Computed values

Hg₄ZnS₃Se₂ [R3m, rhombohedral]
functional: HSEsol
cell volume (hexagonal axes): 752.8 Å³
number of formula units Z: 3

Pd₃CoPtNi₇ [Pmm2, orthorhombic]
functional: EAM (force field)
cell volume: 147.7 Å³
number of atoms in the cell: 12
volume per atom: 12.31 Å³

InGa₂AlO₆ [Cm, monoclinic]
functional: GGA-PBE
conventional cell volume: 232.5 Å³
number of formula units Z: 2

Pt₈PdAl₂ [C2/m, monoclinic]
functional: PET-OMat-S (machine-learned potential)
conventional cell volume (Z = 2): 335.3 Å³
volume per atom: 15.24 Å³

InGaAl₂PAs₃ [Amm2, orthorhombic]
functional: MACE-MPA-0 (machine-learned potential)
unit cell volume: 387.7 Å³
number of atoms in the cell: 16
volume per atom: 24.23 Å³

ScInS3 [P2/m]
functional: r2SCAN meta-GGA
unit cell volume (10 atoms): 279.1 Å³

monoclinic Nb₆C₅
functional: r2SCAN meta-GGA
volume of the unit cell: 268.8 Å³
number of formula units Z: 2
volume per atom: 12.22 Å³

Ca₃CdCr₈O₁₆ [Pm, monoclinic]
functional: r²SCAN+U
unit-cell volume: 287.8 Å³
number of formula units Z: 1

CaH2 [P42/mnm]
functional: GGA-PBEsol
unit cell volume: 91.29 Å³
number of formula units Z: 2

HgS₂ [C2/c, monoclinic]
functional: r2SCAN meta-GGA
cell volume (Z = 4): 311.6 Å³

cryolite-type Na₃GdBr₆
functional: PBE+U
unit-cell volume (20 atoms): 628.2 Å³

Y₅Mg₃H₈ [P4/mmm, tetragonal]
functional: r2SCAN meta-GGA
unit-cell volume: 243.8 Å³
number of formula units Z: 1

CsCl-type LiHg [Pm-3m]
functional: r2SCAN meta-GGA
unit cell volume (2 atoms): 35.86 Å³

LiScS₂ [R3̄m, rhombohedral]
functional: r²SCAN+rVV10
cell volume (hexagonal axes, 12 atoms): 212.3 Å³

LuScFe₄C₄ [F222, orthorhombic]
functional: GGA-PBEsol
volume of the conventional unit cell: 415.2 Å³
number of atoms in the cell: 40
volume per atom: 10.38 Å³

Ga₂TeSe [P3m1, trigonal]
functional: PBE+D3(BJ)
volume of the unit cell: 434.7 Å³
number of formula units Z: 4
volume per atom: 27.17 Å³

Ag₂SiTe₃ [Imm2, orthorhombic]
functional: SCAN+rVV10
cell volume V: 353.6 Å³
number of atoms in the cell: 12
volume per atom: 29.46 Å³

AlCo₆InN₂ [P4/mmm, tetragonal]
functional: PET-OMat-S (machine-learned potential)
unit cell volume: 108.7 Å³
number of formula units Z: 1

Ra₂NdFeO₅ [P2₁/c, monoclinic]
functional: r²SCAN+U
unit cell volume (Z = 4): 658.8 Å³

EuCd₂P₂ [P3̄m1, trigonal]
functional: LAK
conventional cell volume: 121.6 Å³
number of formula units Z: 1

HfPd₂Cu [I4/mmm, tetragonal]
functional: SevenNet-0 (machine-learned potential)
volume of the conventional unit cell (8 atoms): 125.6 Å³

Li₂Ba(O₂)₂ [C2/c, monoclinic]
functional: HSE06 hybrid DFT
unit cell volume: 345.8 Å³
number of formula units Z: 4
volume per atom: 12.35 Å³

nevskite (bismuth monoselenide)
functional: PET-OMAD-S+D3(BJ) (machine-learned potential)
cell volume V (12 atoms): 328.9 Å³
volume per atom: 27.41 Å³

LaCoIn₅ [P4/mmm, tetragonal]
functional: r2SCAN meta-GGA
unit cell volume: 164.9 Å³
number of formula units Z: 1
volume per atom: 23.56 Å³

Na6SbBi [P-6m2]
functional: PET-MAD-S 1.6 (machine-learned potential)
cell volume: 239.0 Å³
number of formula units Z: 1

SrPd₂Ga [Pmmn, orthorhombic]
functional: GGA-PBEsol
conventional cell volume: 170.8 Å³
number of atoms in the cell: 8

Cu₂Al₃ [P3̄m1, trigonal]
functional: r2SCAN meta-GGA
conventional cell volume (5 atoms): 72.70 Å³
volume per atom: 14.54 Å³

La₂CuZn₅ [Cmcm, orthorhombic]
functional: r2SCAN meta-GGA
volume of the conventional unit cell: 646.4 Å³
number of formula units Z: 4

SrOsRuO₆ [P312, trigonal]
functional: HISS
unit-cell volume (9 atoms): 122.6 Å³
volume per atom: 13.62 Å³

PdIn [Pm3̄m, cubic]
functional: rev-vdW-DF2
volume of the conventional unit cell: 35.80 Å³
number of atoms in the cell: 2

MoCl6 [P-31m]
functional: PET-OMat-S+D3(BJ) (machine-learned potential)
conventional cell volume (7 atoms): 175.6 Å³
volume per atom: 25.08 Å³

NaPdZn [P4₁22, tetragonal]
functional: r2SCAN meta-GGA
unit cell volume: 208.8 Å³
number of formula units Z: 4
volume per atom: 17.40 Å³